Q: What does SevenNet-0 (machine-learned potential) give for Li₃SeO₄F (P4̄3m, #215)?
A: The lowest optical phonon at the zone centre (negative if imaginary) is -124.7 cm⁻¹.